Calculated properties

We ran MACE-MPA-0 (machine-learned potential) on Ni3CuSn2 (P-6m2) and found that its Hill shear modulus is 25.90 GPa, its aggregate Young's modulus Y (VRH) is 72.87 GPa, its single-crystal elastic constant C11 is 192.7 GPa, its single-crystal elastic constant C12 is 160.2 GPa, its single-crystal elastic constant C13 is 57.47 GPa and its single-crystal elastic constant C33 is 242.5 GPa. When Sc2InN3 (I4/mmm) is calculated with DFT (PBEsol), the Hill shear modulus is 132.3 GPa, the aggregate Young's modulus Y (VRH) is 325.2 GPa, the single-crystal elastic constant C11 is 400.9 GPa, the single-crystal elastic constant C12 is 84.29 GPa and the single-crystal elastic constant C13 is 122.8 GPa.